crystal & space group & functional & remark & result \\
\hline
intermetallic YTiCu3Pd3 & Pm & PBEsol & - & conventional cell volume (Z = 1) 119.2 Å³ \\
NiBe & Pm-3m & r2SCAN & - & conventional cell volume 17.34 Å³; number of atoms in the cell 2 \\
intermetallic Sr4HgCdSn2 & P4/mmm & r2SCAN & - & conventional cell volume 261.4 Å³; number of formula units Z 1; volume per atom 32.67 Å³ \\
Tm2TeO6 & P-31m & r2SCAN+rVV10 & - & conventional cell volume (9 atoms) 131.1 Å³; volume per atom 14.57 Å³ \\
PdF2-type NiF2 & - & r2SCAN+U & - & conventional cell volume 121.7 Å³; number of atoms in the cell 12 \\
NaCl-type ScBi & - & RPBE & - & conventional cell volume (Z = 4) 225.6 Å³ \\
zirconium molybdenum silicide ZrMoSi & Pnma & r2SCAN & - & conventional cell volume (Z = 4) 202.3 Å³ \\
intermetallic ZrNbIn & I4mm & HSE03 & - & conventional cell volume (6 atoms) 124.5 Å³ \\
NiAs-type ScTe & - & PBE & - & conventional cell volume 102.6 Å³; number of atoms in the cell 4 \\
B4O5S & Cc & PBE & - & conventional cell volume (40 atoms) 852.4 Å³ \\
strontium silver telluride SrAg2Te2 & C2/c & PET-OMAD-S (machine-learned potential) & - & conventional cell volume (20 atoms) 600.6 Å³; volume per atom 30.03 Å³ \\
PtSiCSn & R3m & LDA & - & conventional cell volume (hexagonal axes, Z = 3) 177.4 Å³ \\
Ca2Pt2Ga & C2/m & HISS & - & conventional cell volume 213.2 Å³; number of atoms in the cell 10; volume per atom 21.32 Å³ \\
BS & Fmm2 & vdW-DF3-opt1 & - & conventional cell volume (Z = 8) 221.0 Å³ \\
SnPtSSe3 & Cm & MACE-MPA-0+D3(BJ) (machine-learned potential) & - & conventional cell volume 274.6 Å³; number of atoms in the cell 12 \\
GeWO5 & I4mm & PBEsol & - & conventional cell volume (14 atoms) 225.6 Å³ \\
LaPtBN & P4/nmm & LDA & - & conventional cell volume (Z = 2) 111.3 Å³; volume per atom 13.91 Å³ \\
rock-salt LaSe & Fm-3m & r2SCAN & - & conventional cell volume 227.3 Å³; number of atoms in the cell 8; volume per atom 28.41 Å³ \\
Ca2LaPt2PdGa3 & Amm2 & SG4 & - & conventional cell volume 358.7 Å³; number of atoms in the cell 18; volume per atom 19.93 Å³ \\
intermetallic YRuGa5 & P4/mmm & MS2 & - & conventional cell volume (7 atoms) 124.3 Å³ \\
intermetallic NiTi & Pnma & r2SCAN+rVV10 & - & conventional cell volume (Z = 4) 105.8 Å³ \\
intermetallic TaCo & Pm-3m & PBEsol & not the ground state & conventional cell volume (2 atoms) 28.02 Å³; volume per atom 14.01 Å³ \\
Sc5Sb4Te & I4/m & MACE-MPA-0 (machine-learned potential) & - & conventional cell volume (20 atoms) 512.9 Å³; volume per atom 25.64 Å³ \\
ZnInPS & R3m & r2SCAN & - & conventional cell volume (hexagonal axes, 12 atoms) 275.3 Å³ \\
sodium cadmium chloride Na3Cd2Cl7 & R-3m & vdW-DF3-opt2 & - & conventional cell volume (hexagonal axes, 36 atoms) 951.1 Å³ \\
barium molybdenum sulfide BaMo3S3 & P6_3/m & r2SCAN+rVV10 & - & conventional cell volume (14 atoms) 284.1 Å³ \\
PbAc3Ga5O14 & P321 & r2SCAN & - & conventional cell volume (Z = 1) 327.3 Å³ \\
platinum germanide PtGe2 & Pnnm & r2SCAN & - & conventional cell volume (Z = 2) 106.3 Å³ \\
InAlNSb & Pmm2 & PBEsol & - & conventional cell volume 81.71 Å³; number of formula units Z 1; volume per atom 20.43 Å³ \\
magnesium boride Mg2B & R-3m & r2SCAN & - & conventional cell volume (hexagonal axes) 284.6 Å³; number of formula units Z 6 \\
Ti2GeC MAX phase & P63/mmc & LAK & - & conventional cell volume (Z = 2) 108.5 Å³ \\
GeTe2 & Fdd2 & r2SCAN & - & conventional cell volume (Z = 24) 2753 Å³ \\